Computed values

formula	space group	system	functional	remark	result
Ba2SrZrAl2O9	P-3m1	-	DFT-r2SCAN	-	density of states N(E) averaged over approximately EF ± 0.4 eV 0.668 states/eV per atom; frequency of the highest optical mode at Γ in the computed cell 731.3 cm-1; formation energy referenced to the P-3m1 phases of Sr3ZrAl2O9 and Ba3ZrAl2O9 2.469 meV per atom
Ni5GaSi	P4/mmm, tetragonal	-	DFT-r2SCAN	-	energy width ΔE of the hyperbolic window 0.00 eV; average interband ε₂ between 800 and 2500 nm 49
CdIn4P4Se	R3m, rhombohedral	N_Se defect	DFT-HSE06	-	(0/1-) charge transition level above the VBM 0.06 eV; (0/1-) charge transition level below the CBM 1.19 eV
PdCrPaO6	P-31c, trigonal	-	DFT-r2SCAN	-	per-atom electron population of the occupied Pd(4d) states 7.9; barycentre of the filled part of the Pd 4d band referenced to the valence band edge Ev -4.48 eV; per-atom electron population of the occupied Cr(3d) states 4.0; barycentre of the filled part of the Cr 3d band referenced to the valence band edge Ev -2.12 eV; per-atom electron population of the occupied Pa(6d) states 1.5; barycentre of the filled part of the Pa 6d band referenced to the valence band edge Ev -4.42 eV
AuOCl	R-3	-	DFT-r2SCAN	-	mean on-site force constant Φii of Au 405 N/m; mean on-site force constant Φii of O 253 N/m; mean on-site force constant Φii of Cl 102 N/m
Y2NiAl7	I4_1md, tetragonal	-	DFT-r2SCAN	-	number of interstitial electrons per formula unit 0.67
Ni3Ti(PO4)4	Pm, monoclinic	-	r²SCAN+U	-	average Bader volume per Ni atom 8.5 Å^3; average Bader volume per Ti atom 7.0 Å^3; average Bader volume per P atom 2.8 Å^3; average Bader volume per O atom 13.7 Å^3
tungsten(V) fluoride	C2/c, monoclinic	-	DFT-HSE06	-	theoretical band-gap energy 1.6 eV
Ag(111) bonded to W-terminated CuAl2-type W2B(001)	-	-	r²SCAN+rVV10	-	W_sep 3.22 J/m2; work of adhesion (limited to the metal's work of cohesion) 2.48 J/m2; wetting angle θ 0 deg; metal–substrate distance 2.39 angstrom
Ca3Tl5	Cmcm, orthorhombic	-	r²SCAN+rVV10	-	ρ_calc 8.50 g/cm^3; decomposition energy (negative if stable) -2 meV per atom; crystal binding energy relative to isolated atoms 2.72 eV atom⁻¹; DOS at the Fermi level 0.39 per eV per atom
SrAgScTe2Se	Cmcm, orthorhombic	-	DFT-r2SCAN	-	r2SCAN band gap without spin-orbit coupling 0.81 eV
1T-SnSe2	P-3m1	Se vacancy, in the growth that favours it most	r²SCAN+rVV10 with HSE06 band edges	further charges may be stable	energy of defect formation with the Fermi level at the gap centre 0.92 eV
Mn5S6	C2/m	-	DFT-HSE06	-	theoretical band-gap energy 0.0 eV
La2RuPd	Amm2	-	DFT-r2SCAN	-	g(EF) 0.43 per eV per atom
CaAl3AmO7	P2_1, monoclinic	-	DFT-r2SCAN	-	Vzz(Ca) -3.89 ×10²¹ V/m²; η of the EFG at Ca 0.35; absolute value of the nuclear quadrupole coupling constant of calcium 3.83 MHz; frequency of the uppermost Ca NQR line 0.811 MHz
trigonal BeF2(10-11)/cubic ScF3(110)	-	-	r²SCAN+rVV10	-	W_sep 1.14 J/m2; shortest interatomic distance across the interface 1.54 angstrom; interface dipole Δ -0.248 eV
Bi2MgS4	C2/m, monoclinic	CB electrons	HSE06 with spin–orbit coupling	-	largest ratio of power factor to scattering time at 300 K 9.8 ×10¹⁰ W/(m K² s); largest ratio of power factor to scattering time at 600 K 14 ×10¹⁰ W/(m K² s); largest ratio of power factor to scattering time at 900 K 17 ×10¹⁰ W/(m K² s)
FeRhIr3	P-1, triclinic	-	DFT-r2SCAN	-	D(EF) with spin-orbit interaction 0.89 per eV per atom; E_coh (SOC) 5.85 eV atom⁻¹
Ni4Au3	I4/mmm, tetragonal	-	DFT-r2SCAN	doubtful	B0 174 GPa
Pt2Ge3	Pnma, orthorhombic	(410) slab, top layer Ge, then Pt	DFT-r2SCAN	-	outward displacement of the outermost Ge atoms relative to the slab centre -0.38 angstrom
crystalline HfZrN2 on amorphous HfO2	-	-	DFT-r2SCAN	a learned potential made the glass	Φm,vac (separated metal slab) 3.897 eV; unrelaxed work of separation 1.603 J/m2
Nb2Ir2InSb	I-42d, tetragonal	CB electrons	r²SCAN with spin–orbit coupling	The undoped crystal's own electrons and holes change the coefficient by 10 μV/K or more up to 10¹⁸ per cm³ at 600 K and up to 10¹⁹ at 900 K, and the second set's often at heavier doping and lower temperature too. Those values hang on the gap, and on giving electrons and holes the same relaxation time. HSE06 gives these bands a gap of 1.00 eV	Seebeck coefficient α for a doping density of 1e+18/cm³ at 600 K -512 μV K⁻¹; Seebeck coefficient α for a doping density of 1e+19/cm³ at 600 K -349 μV K⁻¹; Seebeck coefficient α for a doping density of 1e+20/cm³ at 600 K -170 μV K⁻¹; Seebeck coefficient α for a doping density of 1e+21/cm³ at 600 K -50 μV K⁻¹
Au(SeH)Se	C2/m, monoclinic	-	r²SCAN+rVV10	-	400–700 nm absorption cross section per volume of a sphere in water in the small-particle limit 11 μm²/μm³; 700–1350 nm absorption cross section per volume of a sphere in water in the small-particle limit 1.4 μm²/μm³
CdGa2I2Br2	C2/m	-	r²SCAN+rVV10	-	mh* (DOS) 2.6 m_0; effective density of states in the valence band at 300 K 1.1e+20 cm⁻³; VB1–VB2 splitting 0.06 eV